r2SCAN run on hexagonal ZrRhIn (P-62m, hexagonal) finished: average Bader charge of Zr = 1.56 e, average Bader charge of Rh = -1.48 e, average Bader charge of In = -0.08 e